r²SCAN gives MgZn3S4 (space group R-3) a conventional cell volume (hexagonal axes) of 904.3 Å³ and a number of formula units Z of 6.

rMS-RPBEl predicts that Li3Zn (space group P-6m2, hexagonal) (remark: doubtful: the cell isn't fully relaxed) has a cell volume V (Z = 1) of 71.54 Å³.

HSE06 predicts that WNb6Pd (space group I4/mmm, tetragonal) has a volume of the conventional unit cell of 274.8 Å³, a number of formula units Z of 2 and a volume per atom of 17.17 Å³.

HISS gives Cu2MnSiS3Te (space group Cm, monoclinic) (remark: not the ground state) a cell volume V of 331.0 Å³, a number of formula units Z of 2 and a volume per atom of 20.69 Å³.

r²SCAN+rVV10 predicts that Li4PtH4 (space group I4/m, tetragonal) has a unit cell volume (Z = 2) of 162.9 Å³.

HSE06 gives B4AsP3 (space group I-42m) a unit cell volume (Z = 2) of 192.6 Å³ and a volume per atom of 12.04 Å³.

r²SCANh predicts that Na15Ba12MoAs16 (space group P1) has a unit cell volume (44 atoms) of 1272 Å³.

PBEsol gives perovskite RbMnF3 (space group Pm-3m) (remark: not the ground state) a unit-cell volume of 76.20 Å³, a number of atoms in the cell of 5 and a volume per atom of 15.24 Å³.